Computed values

Within DFT (r2SCAN), a neutral Mo vacancy (next to 4 Ge, 8 Mo and 2 Ti) in TiMo5Ge2 [P-4m2] (32-atom cell, from the pure elements) is found to have a formation enthalpy of 2.69 eV.
A neutral silicon monovacancy (VSi) in rhombohedral SiAsTe$_{3}$ [R$\bar{3}$] (silicon chemical potential at its upper limit) was studied in r2SCAN+rVV10, where its formation enthalpy equals 0.58 eV.
A neutral indium monovacancy (VIn) (11-fold site) in tetragonal MgNiIn$_{5}$ [P4/mmm] (28-atom supercell, elemental reference states) was studied in DFT (LDA) (remark: doubtful: it includes the strain energy of another functional's geometry), where its formation enthalpy equals 0.61 eV.
The neutral hydrogen interstitial (H$_{\mathrm{i}}$) in triclinic SrBiBS$_{4}$ [P$\bar{1}$] (28-atom supercell, elemental reference states) was studied in MS0 (remark: doubtful: it includes the strain energy of another functional's geometry), where its formation enthalpy equals 1.49 eV.